Simulation summary

- MoTaHf2Si2 in No. 31, (100) facet, 3.5-Å-thick slab: EV93 WF 3.4 eV
- Ru2YLaSi2 in No. 99: r2SCAN meta-GGA EFG tensor eigenvalue V_zz for Ru 5.13 ×10²¹ V/m², Ru quadrupolar asymmetry parameter η_Q 0.47, unsigned quadrupole coupling constant (QCC) of Ru 57.1 MHz, highest ν_NQR(Ru) 16.5 MHz
- AgInS2 in R-3m: r²SCAN shifted to the HSE06 gap calculated energy difference ΔE (absorption onset minus band gap) 0.91 eV, optical absorption edge at 10 μm⁻¹ (direct transitions only) 3.38 eV, direct-transition absorption coefficient α(589 nm) 0.00 per μm, ideal solar cell efficiency η (thickness L = 0.5 μm, direct absorption) 7.7 %
- Ho4Ba3O9 in No. 155: r2SCAN meta-GGA shear modulus G 53.6 GPa, Young's modulus of elasticity 139 GPa, Poisson coefficient 0.30, density 7.52 g cm⁻³, inverse volume compressibility 115 GPa, A^U 0.35
- Tl2ErYS4 in P2/m: r²SCAN+rVV10 shifted to the HSE06 gap (remark: 4f levels left out) calculated energy difference ΔE (absorption onset minus band gap) 1.39 eV, optical absorption edge at 10 μm⁻¹ (direct transitions only) 3.74 eV, direct-transition absorption coefficient α(589 nm) 0.00 per μm, ideal solar cell efficiency η (thickness L = 0.5 μm, direct absorption) 1.1 %
- WVTa in No. 129: r2SCAN meta-GGA heat of formation 0.0 eV/atom
- ordered Ge1.5Si3.5C in No. 8, N-on-C substitution (next to 2 Ge and 2 Si), site fraction 1/6: r2SCAN meta-GGA ΔE_sub -0.3 eV
- CuPtZr4 in No. 97, -1% (100) biaxial strain: r2SCAN meta-GGA density of states N(E) averaged over approximately E_F ± 0.2 eV 0.994 states/eV per atom, E_strain 1.822 meV/atom, avg. in-plane stress (+ = tension) -1.398 GPa
- L12 Co3W: r2SCAN meta-GGA J_s 0.26 T, Fermi-level spin polarization -39 %
- Mg3ZnTe4 in P-43m: NEVPT2 ligand-field excitation energy to the ⁴T_1(F) state of cobalt(II) 0.664 eV, E(⁴T_1(P)) of Co²⁺ 2.25 eV
- cubic perovskite MnTlF3, -2% uniaxial deformation along [001]: MACE-MPA-0 (machine-learned potential) E_strain 1.501 meV/atom, stress along the uniaxial loading direction (positive for tension) -1.522 GPa
- AgSbO3 in No. 12: r2SCAN meta-GGA valence-band separation E_v1 − E_v2 0.18 eV